DFT results

According to r2SCAN, BaCoRhAs2 (I-4m2) has a bulk modulus of 72 GPa.